DFT results

tantalum molybdenum carbide (TaMo4C) (P4/nmm, no. 129) by DFT-r2SCAN -> density of states at the Fermi energy 0.42 per eV per atom